AlInSe2 [Cm, #8]; DFT (PBEsol) (remark: doubtful: it relaxed to a cell whose proportions differ from the given one's by over 8%); volume of the conventional unit cell: 180.4 Å³; number of formula units Z: 2
Tl3PS4 [P-1, #2]; DFT (r2SCAN); cell volume V (Z = 2): 434.4 Å³; volume per atom: 27.15 Å³
CrP [I41md]; DFT (r2SCAN); volume of the unit cell (Z = 4): 97.17 Å³
HoPO4 [I41/amd]; HSEsol; unit-cell volume: 276.2 Å³; number of formula units Z: 4; volume per atom: 11.51 Å³
BeZnSe2 [R3m, #160]; DFT (PBE); conventional cell volume (hexagonal axes, 12 atoms): 245.2 Å³
Hf5MoIr4 [P4/mmm, #123]; DFT (PBEsol); cell volume (Z = 1): 171.8 Å³
Cd6ZnSe7 [R3m, #160]; DFT (LDA); volume of the conventional unit cell (hexagonal axes, 42 atoms): 1121 Å³
CsHgScTe3 [Cmcm, #63]; r²SCAN+rVV10; conventional cell volume: 837.1 Å³; number of formula units Z: 4
SrCdS2 [R-3m, #166]; r²SCAN+rVV10; unit-cell volume (hexagonal axes, Z = 3): 279.7 Å³
TaWCrC [P-3m1, #164]; DFT (PBE); volume of the unit cell: 104.9 Å³; number of formula units Z: 2
Li3PmBi2 [P-3m1, #164]; DFT (r2SCAN); cell volume V (6 atoms): 140.8 Å³
ScGa2AlO6 [R3, #146]; CHGNet 0.3.0 (machine-learned potential); volume of the conventional unit cell (hexagonal axes): 303.1 Å³; number of formula units Z: 3; volume per atom: 10.10 Å³
CsAg2In2As3 [P-4m2, #115]; SevenNet-0 (machine-learned potential); conventional cell volume (Z = 1): 225.0 Å³; volume per atom: 28.12 Å³
B2 AuZn; MS2; volume of the unit cell: 30.51 Å³; number of formula units Z: 1
HfTiC2 [P4/mmm]; DFT (PBE); unit cell volume (4 atoms): 45.98 Å³; volume per atom: 11.50 Å³
Sn2Si6Ge5C3 [C2, #5]; DFT (PBE); cell volume V: 597.2 Å³; number of formula units Z: 2; volume per atom: 18.66 Å³
Cu3Sc3SiSe8 [P-4, #81]; hybrid DFT (HSE06); cell volume (15 atoms): 376.1 Å³
ThOS [P4/nmm, #129]; BEEF-vdW; unit cell volume (6 atoms): 108.7 Å³; volume per atom: 18.11 Å³
ZrSeTe [I2_12_12_1, #24]; DFT (r2SCAN); unit cell volume: 456.7 Å³; number of formula units Z: 4
α-LiAlSi2O6; vdW-DF3-opt2; volume of the conventional unit cell: 394.0 Å³; number of atoms in the cell: 40; volume per atom: 9.850 Å³
B4CN4 [P-3m1, #164]; r²SCAN+rVV10; cell volume: 158.2 Å³; number of atoms in the cell: 18
YLa2O4Cl [P4/mmm]; SOGGA; cell volume V (8 atoms): 139.9 Å³; volume per atom: 17.49 Å³
Zn4SiGeO8 [C2/m]; DFT (PBEsol); unit cell volume: 284.6 Å³; number of atoms in the cell: 28
LiVN2 [P4/nmm]; DFT (r2SCAN); unit-cell volume (8 atoms): 87.60 Å³
BaSrZrS2Te2 [Cmcm, #63]; PET-OMat-S+D3(BJ) (machine-learned potential); volume of the unit cell (28 atoms): 837.1 Å³
CaIrFeP2 [I-4m2, #119]; TM; volume of the unit cell: 147.4 Å³; number of formula units Z: 2
Nb3HfO8 [Pmmm, #47]; SevenNet-0 (machine-learned potential); cell volume V: 149.3 Å³; number of formula units Z: 1
Ge2SSe [P2_1/m, #11]; optB86b-vdW; volume of the unit cell: 176.4 Å³; number of formula units Z: 2
L12 FePt3; r²SCAN+D4; unit cell volume (Z = 1): 58.16 Å³
KLaSn2O6 [P4/mmm, #123]; SevenNet-l3i5 (machine-learned potential); unit-cell volume (Z = 1): 138.4 Å³
ordered Sn0.25Ge1.75C [P3m1, #156]; DFT (PBEsol); cell volume V: 189.9 Å³; number of atoms in the cell: 12
BaMo3Se3 [P6_3/m, #176]; PET-MAD-S 1.6 (machine-learned potential); volume of the unit cell: 321.0 Å³; number of atoms in the cell: 14